Formula; Method; Remark; Total thermal conductivity (600 K) [W/(m K)]
W71Ni29 metallic glass (at.%); DFT-r2SCAN; "a learned potential made the glass; some cells are partly ordered; this method failed its lab check"; 11.5